Simulation summary

| Formula | Space group | Method | Remark | Result |
|---|---|---|---|---|
| orthorhombic CsRbPdCl4 (cesium rubidium palladium chloride) | #47 | HSE | - | mass per unit volume 3.047 g/cm³; mean nearest-neighbour (NN) spacing 2.653 angstrom; unit-cell parameter a 4.534 angstrom; unit cell dimension b 7.299 angstrom; c 7.685 angstrom; average distance from the Cl site to its first coordination shell 2.313 angstrom |
| amorphous Si34Ge26Te40 | - | r2SCAN+rVV10 | a learned potential made the glass | mass density ρm 4.556 g/cm³; modulus of elasticity 38.046 GPa; mean coordination number (MCN) 3.203; bond length averaged over all bonds 2.520 angstrom; formation energy E_f 0.101 eV/atom |